Simulation summary

compound; symmetry; functional; result
Co2Ge2La3; No. 71; r²SCAN; "mean Bader basin volume (La) 24.5 Å³; mean Bader basin volume (Co) 18.3 Å³; mean Bader basin volume (Ge) 28.4 Å³"
La2CdO4; C2/m; r²SCAN; "mean Bader basin volume (La) 18.8 Å³; mean Bader basin volume (Cd) 20.9 Å³; mean Bader basin volume (O) 15.6 Å³"
Cu3ScZn6; No. 14; r²SCAN; "mean Bader basin volume (Sc) 12.0 Å³; mean Bader basin volume (Cu) 14.3 Å³; mean Bader basin volume (Zn) 14.8 Å³"
KO7ScSi2Sr; No. 14; r²SCAN; "mean Bader basin volume (K) 18.3 Å³; mean Bader basin volume (Sr) 16.7 Å³; mean Bader basin volume (Sc) 8.5 Å³; mean Bader basin volume (Si) 2.8 Å³; mean Bader basin volume (O) 15.5 Å³"
Hf2CoAs; P21/m; r²SCAN; "mean Bader basin volume (Hf) 14.4 Å³; mean Bader basin volume (Co) 17.9 Å³; mean Bader basin volume (As) 21.7 Å³"
Hf3Pd2Ru; No. 123; r²SCAN; "mean Bader basin volume (Hf) 13.9 Å³; mean Bader basin volume (Ru) 21.2 Å³; mean Bader basin volume (Pd) 21.6 Å³"
H2SeTh; No. 59; r²SCAN; "mean Bader basin volume (Th) 19.7 Å³; mean Bader basin volume (H) 6.4 Å³; mean Bader basin volume (Se) 27.0 Å³"
CuF6Fr3; No. 2; r²SCAN; "mean Bader basin volume (Fr) 38.3 Å³; mean Bader basin volume (Cu) 7.1 Å³; mean Bader basin volume (F) 15.5 Å³"
CaNi5P3; Cmcm; r²SCAN; "mean Bader basin volume (Ca) 13.0 Å³; mean Bader basin volume (Ni) 11.2 Å³; mean Bader basin volume (P) 15.9 Å³"
In4La6Pt13; No. 229; r²SCAN; "mean Bader basin volume (La) 20.6 Å³; mean Bader basin volume (Pt) 22.7 Å³; mean Bader basin volume (In) 18.0 Å³"
GdYAl6; P-6m2; r²SCAN; "mean Bader basin volume (Gd) 18.9 Å³; mean Bader basin volume (Y) 16.6 Å³; mean Bader basin volume (Al) 20.4 Å³"
Al4CaPd2Sc; No. 38; r²SCAN; "mean Bader basin volume (Ca) 13.0 Å³; mean Bader basin volume (Sc) 12.5 Å³; mean Bader basin volume (Pd) 31.8 Å³; mean Bader basin volume (Al) 14.4 Å³"
DyNi2Si2; I4/mmm; r²SCAN; "mean Bader basin volume (Dy) 15.3 Å³; mean Bader basin volume (Ni) 13.8 Å³; mean Bader basin volume (Si) 15.4 Å³"
SmNiP; P63/mmc; r²SCAN; "mean Bader basin volume (Sm) 17.5 Å³; mean Bader basin volume (Ni) 15.0 Å³; mean Bader basin volume (P) 20.5 Å³"
PdY3; No. 63; r²SCAN; "mean Bader basin volume (Y) 25.1 Å³; mean Bader basin volume (Pd) 37.1 Å³"
strontium carbide-II; -; r²SCAN; "mean Bader basin volume (Sr) 18.7 Å³; mean Bader basin volume (C) 19.6 Å³"